First-principles data

monoclinic C14H8AgN5 (C2/c) by r2SCAN+rVV10 → incompressibility 22 GPa
monoclinic C11H7N5 (Cc) by r2SCAN+rVV10 → incompressibility 14 GPa
tetragonal Cu2HfZn (P4/mmm) by PET-MAD-S 1.6 (machine-learned potential) → incompressibility 121 GPa
La2PI2 (P-3m1) by r2SCAN+rVV10 → incompressibility 28 GPa
Ba4AlSi3 (Amm2) by DFT (r2SCAN) → incompressibility 30 GPa
Ag2CuAl (P4/mmm) by EAM (force field) → incompressibility 123 GPa
LaPtGa2Ge (I4mm) by DFT (r2SCAN) → incompressibility 97 GPa
rhombohedral InLiTe2 (R-3m) by r2SCAN+rVV10 → incompressibility 36 GPa
monoclinic C6H2N6O2 (P2_1/c) by r2SCAN+rVV10 → incompressibility 25 GPa
rhombohedral AsNd5Te4 (R-3m) by r2SCAN+rVV10 → incompressibility 67 GPa
rhombohedral Al13C28Hf7Sc15 (R3) by DFT (r2SCAN) → incompressibility 172 GPa
orthorhombic Ge3IrMn2Sc3 (Amm2) by DFT (r2SCAN) → incompressibility 111 GPa
cubic Nb7Sb8Te6 (Im-3m) by DFT (r2SCAN) → incompressibility 99 GPa
monoclinic Cu4La3Zn7 (C2/m) by DFT (r2SCAN) → incompressibility 78 GPa
trigonal CN2Nb6 (P312) by PET-OMAD-S (machine-learned potential) → incompressibility 227 GPa
hexagonal Al3HfTi5 (P6_3/mcm) by DFT (r2SCAN) → incompressibility 113 GPa
rhombohedral NiSi64 (R-3m) by DFT (r2SCAN) → incompressibility 98 GPa
rhombohedral Al2GaLuO6 (R3m) by MACE-MPA-0 (machine-learned potential) → incompressibility 194 GPa
orthorhombic GaOZr3 (Cmcm) by DFT (r2SCAN) → incompressibility 153 GPa
Ta3MoSeS7 (R3m) by r2SCAN+rVV10 → incompressibility 54 GPa
PtTe2F (C2/m) by r2SCAN+rVV10 → incompressibility 40 GPa
tetragonal Ga5Ru4Zn (P4/mmm) by PET-MAD-S 1.6 (machine-learned potential) → incompressibility 162 GPa
monoclinic FHoO3Se (P2_1/c) by DFT (r2SCAN) → incompressibility 74 GPa
LuNbGe4 (Amm2) by PET-OMAD-S (machine-learned potential) → incompressibility 103 GPa